DFT results

orthorhombic WCu3 (space group Pmm2) by PBEsol -> volume of the unit cell 50.49 Å³, number of formula units Z 1
cubic Mg3Cu3As4 (space group P-43m) by MACE-MPA-0 (machine-learned potential) -> volume of the unit cell (10 atoms) 202.7 Å³
monoclinic CuCd2GaSeS3 (space group Cm) by r2SCAN -> volume of the unit cell (16 atoms) 361.6 Å³, volume per atom 22.60 Å³
rhombohedral SrIn2As2 (space group R-3m) by PBEsol -> volume of the unit cell (hexagonal axes) 419.5 Å³, number of formula units Z 3